crystalline FeSb2 was studied in r2SCAN, where its reaction volume change ΔV/V_0 (elements → compound) equals -16.2 %, its enthalpy of formation equals 23.13 kJ/mol, its energy relative to competing phases equals 23.1 kJ/mol, its E-modulus equals 145 GPa, its volume modulus of elasticity equals 78 GPa and its elastic shear modulus equals 61 GPa.

Au2Pb with Ag on 3 of 16 Au sites and Bi on 2 of 8 Pb sites was studied in r2SCAN, where its reaction volume change ΔV/V_0 (elements → compound) equals -4.02 %, its enthalpy of formation equals -0.0442 eV/atom and its energy relative to competing phases equals 0.0022 eV/atom.

Within r2SCAN, crystalline Ni2Al3 is found to have a reaction volume change ΔV/V_0 (elements → compound) of -1.73 %, an enthalpy of formation of -309.5 kJ/mol, an energy relative to competing phases of -12.5 kJ/mol, an E-modulus of 244 GPa, a volume modulus of elasticity of 145 GPa and an elastic shear modulus of 100 GPa.

Ag-substituted FeSn2 (3 of 8 Fe sites) was studied in r2SCAN, where its reaction volume change ΔV/V_0 (elements → compound) equals -7.85 %, its enthalpy of formation equals 0.0690 eV/atom and its energy relative to competing phases equals 0.072 eV/atom.

Au8Al3 with Zn on 10 of 32 Au sites was studied in r2SCAN (remark: it fails the test of stability), where its reaction volume change ΔV/V_0 (elements → compound) equals 2.72 %, its enthalpy of formation equals -0.2611 eV/atom and its energy relative to competing phases equals 0.0599 eV/atom.

Within r2SCAN, Ag9In4 with 18 of 36 Ag atoms replaced by Ni and 5 of 16 In atoms by Al (remark: it fails the test of stability) is found to have a reaction volume change ΔV/V_0 (elements → compound) of -7.94 %, an enthalpy of formation of -0.129 eV/atom and an energy relative to competing phases of 0.10 eV/atom.

AuZn with 3 of 10 Au atoms replaced by Pt and 1 of 10 Zn atoms by Sn was studied in r2SCAN (remark: it fails the test of stability), where its reaction volume change ΔV/V_0 (elements → compound) equals -3.17 %, its enthalpy of formation equals -0.2932 eV/atom and its energy relative to competing phases equals 0.0546 eV/atom.

Within r2SCAN, crystalline NiSb3 is found to have a reaction volume change ΔV/V_0 (elements → compound) of -7.99 %, an enthalpy of formation of -50.4 kJ/mol, an energy relative to competing phases of 6.0 kJ/mol, an E-modulus of 101 GPa, a volume modulus of elasticity of 79 GPa and an elastic shear modulus of 39 GPa.

Within r2SCAN, Cu-substituted AuGa2 (2 of 7 Au sites) is found to have a reaction volume change ΔV/V_0 (elements → compound) of -0.338 %, an enthalpy of formation of -0.187 eV/atom and an energy relative to competing phases of -0.0035 eV/atom.

NiIn with Pb on 4 of 12 In sites was studied in r2SCAN, where its reaction volume change ΔV/V_0 (elements → compound) equals -9.04 %, its enthalpy of formation equals -0.127 eV/atom and its energy relative to competing phases equals 0.021 eV/atom.

NiAl3 with 2 of 8 Ni atoms replaced by Fe and 12 of 24 Al atoms by In was studied in r2SCAN (remark: it fails the test of stability), where its reaction volume change ΔV/V_0 (elements → compound) equals -7.40 %, its enthalpy of formation equals -0.145 eV/atom and its energy relative to competing phases equals 0.19 eV/atom.

Within r2SCAN, Cu5Zn8 with 4 of 10 Cu atoms replaced by Pt and 5 of 16 Zn atoms by In (remark: it fails the test of stability) is found to have a reaction volume change ΔV/V_0 (elements → compound) of -7.39 %, an enthalpy of formation of -0.265 eV/atom and an energy relative to competing phases of 0.061 eV/atom.

AuSn4 with 1 of 4 Au atoms replaced by Fe and 6 of 16 Sn atoms by Zn was studied in r2SCAN (remark: it fails the test of stability), where its reaction volume change ΔV/V_0 (elements → compound) equals 5.40 %, its enthalpy of formation equals -0.0206 eV/atom and its energy relative to competing phases equals 0.077 eV/atom.

Cu2Al3 with Sb on 2 of 12 Al sites was studied in r2SCAN (remark: it fails the test of stability), where its reaction volume change ΔV/V_0 (elements → compound) equals 0.895 %, its enthalpy of formation equals -0.0528 eV/atom and its energy relative to competing phases equals 0.20 eV/atom.

Sb-substituted Pd3Sn (1 of 5 Sn sites) was studied in r2SCAN, where its reaction volume change ΔV/V_0 (elements → compound) equals -12.22 %, its enthalpy of formation equals -0.5149 eV/atom and its energy relative to competing phases equals 0.0047 eV/atom.

Within r2SCAN, Pt-substituted FeSn (5 of 12 Fe sites) (remark: it fails the test of stability) is found to have a reaction volume change ΔV/V_0 (elements → compound) of -3.85 %, an enthalpy of formation of -0.150 eV/atom and an energy relative to competing phases of 0.18 eV/atom.

Pd5Al3 was studied in r2SCAN, where its reaction volume change ΔV/V_0 (elements → compound) equals -6.60 %, its enthalpy of formation equals -665.12 kJ/mol, its energy relative to competing phases equals 0.24 kJ/mol, its E-modulus equals 148.300 GPa, its volume modulus of elasticity equals 174.3 GPa and its elastic shear modulus equals 54.6 GPa.

crystalline Pd2Ga was studied in r2SCAN, where its reaction volume change ΔV/V_0 (elements → compound) equals -10.68 %, its enthalpy of formation equals -189.42 kJ/mol, its energy relative to competing phases equals -10.05 kJ/mol, its E-modulus equals 134.700 GPa, its volume modulus of elasticity equals 165.3 GPa and its elastic shear modulus equals 49.4 GPa.

Within r2SCAN, Bi-substituted Cu5Sn4 (2 of 12 Sn sites) is found to have a reaction volume change ΔV/V_0 (elements → compound) of -7.19 %, an enthalpy of formation of 0.0039 eV/atom and an energy relative to competing phases of 0.0423 eV/atom.

Within r2SCAN, AgIn with 2 of 10 Ag atoms replaced by Au and 3 of 10 In atoms by Bi (remark: it fails the test of stability) is found to have a reaction volume change ΔV/V_0 (elements → compound) of -1.61 %, an enthalpy of formation of 0.00789 eV/atom and an energy relative to competing phases of 0.12 eV/atom.

crystalline Pd3Ga7 was studied in r2SCAN, where its reaction volume change ΔV/V_0 (elements → compound) equals -5.59 %, its enthalpy of formation equals -406 kJ/mol and its energy relative to competing phases equals -22 kJ/mol.

Within r2SCAN, Pb-substituted Ni3In7 (7 of 14 In sites) (remark: it fails the test of stability) is found to have a reaction volume change ΔV/V_0 (elements → compound) of -8.79 %, an enthalpy of formation of 0.00999 eV/atom and an energy relative to competing phases of 0.16 eV/atom.

Within r2SCAN, NiIn with 4 of 12 Ni atoms replaced by Zn and 1 of 12 In atoms by Al is found to have a reaction volume change ΔV/V_0 (elements → compound) of -5.07 %, an enthalpy of formation of -0.198 eV/atom and an energy relative to competing phases of 0.040 eV/atom.

Within r2SCAN, Ga-substituted NiSn (4 of 10 Sn sites) (remark: it fails the test of stability) is found to have a reaction volume change ΔV/V_0 (elements → compound) of -9.79 %, an enthalpy of formation of -0.2361 eV/atom and an energy relative to competing phases of 0.0877 eV/atom.

Within r2SCAN, Au-substituted AgAl (2 of 10 Ag sites) (remark: it fails the test of stability) is found to have a reaction volume change ΔV/V_0 (elements → compound) of -0.425 %, an enthalpy of formation of -0.0702 eV/atom and an energy relative to competing phases of 0.089 eV/atom.

Cu3Sn with Al on 2 of 10 Sn sites was studied in r2SCAN, where its reaction volume change ΔV/V_0 (elements → compound) equals -8.33 %, its enthalpy of formation equals -0.0382 eV/atom and its energy relative to competing phases equals 0.023 eV/atom.

CuAl2 with Pb on 2 of 16 Al sites was studied in r2SCAN (remark: it fails the test of stability), where its reaction volume change ΔV/V_0 (elements → compound) equals -1.04 %, its enthalpy of formation equals -0.0535 eV/atom and its energy relative to competing phases equals 0.1074 eV/atom.

Ga-substituted Au7In3 (9 of 18 In sites) was studied in r2SCAN (remark: it fails the test of stability), where its reaction volume change ΔV/V_0 (elements → compound) equals -3.47 %, its enthalpy of formation equals -0.136 eV/atom and its energy relative to competing phases equals 0.016 eV/atom.

Ni2In with Sn on 4 of 8 In sites was studied in r2SCAN, where its reaction volume change ΔV/V_0 (elements → compound) equals -15.0 %, its enthalpy of formation equals -0.0849 eV/atom and its energy relative to competing phases equals 0.099 eV/atom.

Cu-substituted Ni2In (3 of 16 Ni sites) was studied in r2SCAN (remark: it fails the test of stability), where its reaction volume change ΔV/V_0 (elements → compound) equals -14.18 %, its enthalpy of formation equals -0.0645 eV/atom and its energy relative to competing phases equals 0.0838 eV/atom.

Within r2SCAN, AgAl with Cu on 1 of 10 Ag sites and Zn on 3 of 10 Al sites is found to have a reaction volume change ΔV/V_0 (elements → compound) of -0.225 %, an enthalpy of formation of 0.0000781 eV/atom and an energy relative to competing phases of 0.048 eV/atom.

NiSn with Co on 3 of 10 Ni sites was studied in r2SCAN, where its reaction volume change ΔV/V_0 (elements → compound) equals -10.4 %, its enthalpy of formation equals -0.178 eV/atom and its energy relative to competing phases equals 0.023 eV/atom.